Computed values

| Compound | Symmetry | System | Functional | Remark | Result |
|---|---|---|---|---|---|
| Hf5Pt2Cu3In3Pb2 | Cm | - | r2SCAN+rVV10 | - | bulk modulus 127 GPa |
| FeCo3Si2 | C2/m, monoclinic | at 10 GPa | PBEsol+DMFT | - | computed E_gap 0.00 eV |
| rhombohedral InSe(0001)/tetragonal BaWO4(101) interface | - | - | r2SCAN+rVV10 with HSE06 band edges | - | valence band offset of InSe with respect to BaWO4 1.21 eV; conduction band offset of InSe with respect to BaWO4 -3.88 eV |
| Mg2Hg3Se3Te2 | R3m, rhombohedral | +1.5% biaxial strain in the (0001) plane | GGA-PBEsol | without LO-TO splitting | top zone-centre optical mode 295 cm^-1 |
| Sr2CoTiO6 | P4/mmm, tetragonal | - | r2SCAN+U | - | occupation n_3d per Co atom 6.7; centroid of the occupied Co 3d PDOS (EF = 0) -5.37 eV; occupation n_3d per Ti atom 1.9; centroid of the occupied Ti 3d PDOS (EF = 0) -3.76 eV; occupation n_2p per O atom 5.1; centroid of the occupied O 2p PDOS (EF = 0) -2.63 eV |
| Mg2Ni3Ga | R-3m, rhombohedral | (10-11) face, terminated by a half layer of Mg, with Ni2Ga beneath | r2SCAN meta-GGA | - | vacuum work function 3.69 eV |
| Cd6Se5Te | Pm, monoclinic | substitutional As on the Se site (site 3 of 5), 1 in 10 | HSE03 | - | computed energy gap between occupied and unoccupied states 0.000 eV |
| In3AlP2Sb2 | P3m1, trigonal | - | mTASK | - | optical absorption threshold at 10 per micron 2.591 eV; reflectance at 589 nm 29.05 %; refractive index at 589 nm 3.325; extinction coefficient k at 589 nm 0.200; refractive index at 193 nm 1.705; extinction coefficient k at 193 nm 2.399 |